{"compound": "ScIrRh2", "space_group": "P4/mmm", "method": "LAK", "volume of the unit cell (4 atoms) [Å³]": 62.45, "volume per atom [Å³]": 15.61}
{"compound": "Nb2S5", "space_group": "I4/mmm", "method": "MACE-MPA-0 (machine-learned potential)", "volume of the conventional unit cell [Å³]": 493.9, "number of atoms in the cell": 14, "volume per atom [Å³]": 35.28}
{"compound": "HgNbO3", "space_group": "I4122", "method": "DFT (r2SCAN)", "volume of the conventional unit cell [Å³]": 610.4, "number of atoms in the cell": 40, "volume per atom [Å³]": 15.26}
{"compound": "C4H8N2O2S", "space_group": "P-1", "method": "HSE06+D3", "volume of the unit cell [Å³]": 323.7, "number of atoms in the cell": 34, "volume per atom [Å³]": 9.522}
{"compound": "LiBC4O8", "space_group": "Pnma", "method": "DFT (r2SCAN)", "unit cell volume (Z = 4) [Å³]": 633.9}
{"compound": "Fe8Al3", "space_group": "R-3m", "method": "DFT (PBEsol)", "unit cell volume (hexagonal axes, 33 atoms) [Å³]": 379.2}
{"compound": "Y3Sc2In2N7", "space_group": "I4/mmm", "method": "DFT (r2SCAN)", "cell volume (Z = 2) [Å³]": 371.9, "volume per atom [Å³]": 13.28}
{"compound": "δ′-NbN", "space_group": "P63/mmc", "method": "PET-OMat-S (machine-learned potential)", "cell volume V [Å³]": 43.73, "number of atoms in the cell": 4, "volume per atom [Å³]": 10.93}